First-principles data

At the r2SCAN+rVV10 level, K₅Br₄Cl in R3̄m, no. 166 shows a cell volume V (hexagonal axes, 30 atoms) of 1020 Å³.
According to SevenNet-0 (machine-learned potential), BeFeNiSi in F4̄3m, no. 216 has a cell volume V (Z = 4) of 155.4 Å³.
At the PBEsol level, CoAl₅ in P2/m, no. 10 shows a cell volume V of 86.14 Å³ and a number of formula units Z of 1.
At the MACE-MPA-0 (machine-learned potential) level, manganese disulphide (MnS₂) in Pa3̄, no. 205 shows a cell volume V of 164.2 Å³ and a number of atoms in the cell of 12.
At the WC level, yttrium nickel borocarbide (YNi₂B₂C) in I4/mmm, no. 139 shows a cell volume V of 127.0 Å³, a number of atoms in the cell of 12 and a volume per atom of 10.58 Å³.
According to LAK, C14 NbMn₂ has a cell volume V of 193.3 Å³ and a number of formula units Z of 4.
According to PET-OMat-S (machine-learned potential), PtCoPd₆ in R3̄m, no. 166 has a cell volume V (hexagonal axes, 24 atoms) of 361.2 Å³ and a volume per atom of 15.05 Å³.
According to PW91, GeBiSbTe₄ in I4̄m2, no. 119 has a cell volume V (Z = 2) of 476.6 Å³.